Calculated properties

Calculations on CBr4 (Cmc2_1) with rev-vdW-DF2 yield a unit cell volume of 614.3 Å³ and a number of atoms in the cell of 20.
With r2SCAN, we obtain for Sc3ThZrCN4 (C2/m) a unit cell volume of 526.4 Å³ and a number of formula units Z of 4.
With r²SCAN+rVV10, we obtain for Tl2AgBSe4 (Cm) a unit cell volume (16 atoms) of 440.6 Å³.
Calculations on AsSeCl (P3m1) with r²SCAN+D3(BJ) yield a unit cell volume (Z = 1) of 71.83 Å³.
With r2SCAN, we obtain for BaNb7O9 (P4/mmm) a unit cell volume (17 atoms) of 219.6 Å³.
With PBE, we obtain for antifluorite Mg2Sn (Fm-3m) a unit cell volume of 315.6 Å³, a number of atoms in the cell of 12 and a volume per atom of 26.30 Å³.
With SCAN+rVV10, we obtain for YFe2N6 (P6/mmm) a unit cell volume (9 atoms) of 85.65 Å³ and a volume per atom of 9.517 Å³.
With HISS, we obtain for ZnIn3AsSe4 (P1) a unit cell volume of 248.9 Å³ and a number of atoms in the cell of 9.
With PBEsol, we obtain for BaCo2B2 (I4/mmm) a unit cell volume of 145.2 Å³, a number of atoms in the cell of 10 and a volume per atom of 14.52 Å³.
With r²SCAN+D3(BJ)-ATM, we obtain for Ta2V (P4/mmm) a unit cell volume (6 atoms) of 98.28 Å³.
With PBEsol, we obtain for MnCoSn2 (Fm-3m) (remark: not the ground state) a unit cell volume (16 atoms) of 251.2 Å³.
Calculations on Ag3Cd2HgP3S12 (C2) with PBEsol yield a unit cell volume of 985.9 Å³ and a number of atoms in the cell of 42.